DFT results

LaYTe$_{6}$ (No. 38) by r2SCAN+rVV10 => electrons per atom (filled shells, La 5d) 2.1, electrons per atom (filled shells, La 4f) 0.2, band centre from the Fermi level (filled shells, La 4f) -1.51 eV, electrons per atom (filled shells, Y 4d) 2.0, electrons per atom (filled shells, Te 5s) 1.8, band centre from the Fermi level (filled shells, Te 5s) -11.01 eV
Cr$_{7}$(PO$_{4}$)$_{6}$ (No. 2) by r2SCAN+U => net moment 0.00 μB per atom